Simulation summary

Task: estimate the r2SCAN result for cesium palladium fluoride (Cs₂PdF₅) (P4/mmm).
Answer: convex hull distance ΔE_hull 0.0 meV per atom, cohesive energy Ec 3.61 eV atom⁻¹ and ρ 4.40 g/cm^3